Computed values

crystal & space group & theory & net magnetic moment per formula unit [μB] \\
\hline
Cr3OsO8 & C2/m & DFT-r2SCAN & 0.00 \\